Calculated properties

## Cs2CdSn3Se8 (No. 19), Se vacancy, Wyckoff position 4a at (0.03, 0.87, 0.46), chemical potentials most favourable to the defect
r²SCAN+rVV10 with HSE06 band edges results
remark: further charges may be stable
formation energy with Fermi level at valence band top (charge +2): 0.14 eV
formation energy with Fermi level at valence band top (charge +1): 0.41 eV
formation energy with Fermi level at valence band top (charge 0): 0.71 eV

## MgZrIrIn (No. 216), H interstitial, at the defect's most favorable μ limit
r²SCAN with HSE06 band edges results
formation energy with Fermi level at valence band top (charge +1): 0.61 eV
formation energy with Fermi level at valence band top (charge 0): 1.70 eV

## HfSnSi2O7 (C2), In on Sn's site, in the growth that favours it most
r²SCAN with HSE06 band edges results
formation energy with Fermi level at valence band top (charge +1): -1.72 eV
formation energy with Fermi level at valence band top (charge 0): 0.69 eV
formation energy with Fermi level at valence band top (charge -1): 2.89 eV

## half-Heusler TaRuSb, Ru vacancy, at the defect's most favorable μ limit
r²SCAN with HSE06 band edges results
formation energy with Fermi level at valence band top (charge +2): 1.07 eV
formation energy with Fermi level at valence band top (charge +1): 2.35 eV
formation energy with Fermi level at valence band top (charge 0): 3.63 eV